Task: estimate the HSE06 result for the (010) surface of RbBr2Cl in Cm (12.8 Å film).
Answer: theoretical E_g 3.37 eV

Task: estimate the MS0 result for W3Pt in Pm-3n (on the lattice of Cr3Pt).
Answer: theoretical E_g 0.00 eV

Q: What does LDA give for Cd2Zn3S2Se3 in No. 160 (+1% (11-20) biaxial strain)?
A: The theoretical E_g is 0.56 eV.

Task: estimate the HSE06 result for NpI2Cl5 in No. 2.
Answer: theoretical E_g 0.80 eV

Q: What does SCAN+rVV10 give for ditantalum pentoxide in No. 59 (uniaxial strain ∥ [001]: +1%)?
A: The theoretical E_g is 2.91 eV.
In the lab, unstrained Ta2O5 (phase not stated) shows a band gap of 4.0 eV.

Task: estimate the HSE06 result for WSnPt2S8 (tungsten tin platinum sulfide) in No. 12.
Answer: theoretical E_g 0.00 eV

Q: What does HSE06 give for CsAgCoCl4 (cesium silver cobalt chloride) in No. 11?
A: The theoretical E_g is 4.06 eV.

Q: What does r2SCAN give for Mg6Ti2TaO5N4 in P-3m1?
A: The theoretical E_g is 0.00 eV.

Q: What does r2SCAN give for La2Pd4GeSi3 in No. 115?
A: The theoretical E_g is 0.00 eV.

Task: estimate the HSE06 result for Ni5Al7 intermetallic in No. 38.
Answer: theoretical E_g 0.00 eV

Q: What does GW (G0W0@r2SCAN) give for dimolybdenum trioxide in No. 167?
A: The theoretical E_g is 1.92 eV.

Task: estimate the rVV10 result for Zr4Pt4SnGeSi2 in Pm (+2.4% uniaxial strain along [001]).
Answer: theoretical E_g 1.06 eV